First-principles data

compound, space group, theory, result
LaEuPt2, Amm2, r2SCAN, "sizes of spin moments (with spin-orbit coupling, Eu) 6.67 μB; net spin moment (with spin-orbit coupling) 7.01 μB per formula unit"
Al₂Ir₂Mn₂TiHf, P-4m2, r2SCAN, "sizes of spin moments (with spin-orbit coupling, Mn) 3.67 μB"
ReRb₃Br₂F₆, C2/m, r2SCAN, "sizes of spin moments (with spin-orbit coupling, Re) 0.88 μB; net spin moment (with spin-orbit coupling) 1.94 μB per formula unit"
VPtSe₄, Cm, r2SCAN+rVV10, "sizes of spin moments (with spin-orbit coupling, V) 1.22 μB; net spin moment (with spin-orbit coupling) 1.01 μB per formula unit"
BiCdPuSb, Pmmm, r2SCAN+rVV10, "sizes of spin moments (with spin-orbit coupling, Pu) 5.04 μB"
NiBiRbCl₆, P312, r2SCAN+U+rVV10, "sizes of spin moments (with spin-orbit coupling, Ni) 1.69 μB; net spin moment (with spin-orbit coupling) 2.00 μB per formula unit"
ZnNi₄U, F-43m, r2SCAN, "sizes of spin moments (with spin-orbit coupling, U) 1.16 μB; sizes of spin moments (with spin-orbit coupling, Ni) 0.12 μB"
NpKRbO₄, I4mm, r2SCAN+U, "sizes of spin moments (with spin-orbit coupling, Np) 0.90 μB"